DFT results

Within r2SCAN, NiRu₂B₂ [P4/mbm, tetragonal] is found to have an energy above hull of 81 meV/atom, a cohesive energy of 6.15 eV/atom, a states at Fermi level of 0.61 per eV per atom, an unenhanced Sommerfeld coefficient of 7.20 mJ/(mol K²) and a density of 9.74 g/cm³. Within r2SCAN+rVV10, K₂PtSe₂ [Immm, orthorhombic] is found to have a vibrational entropy (50 K) of 28.0 J/(mol K), a vibrational entropy (100 K) of 78.5 J/(mol K), a vibrational entropy (200 K) of 151.5 J/(mol K), a vibrational entropy (298 K) of 199.0 J/(mol K), a vibrational entropy (600 K) of 284.0 J/(mol K) and a vibrational entropy (1000 K) of 347.5 J/(mol K). LaPdSb [F-43m, cubic] was studied in PBEsol, where its lowest optical phonon at the zone centre (negative if imaginary) equals 114.5 cm⁻¹, its mean linear thermal expansion coefficient at 300 K equals 11.79 10⁻⁶/K, its mean Grüneisen parameter at 300 K equals 1.970, its heat capacity at constant pressure at 300 K equals 74.49 J/(mol K), its entropy at 298.15 K equals 127.41 J/(mol K) and its birefringence (extraordinary less ordinary index) equals 0.000. Sc₂TiPtN [P4/mmm, tetragonal] was studied in PBEsol+DMFT, where its electronic heat capacity coefficient γ equals 10.850 mJ/(mol K²).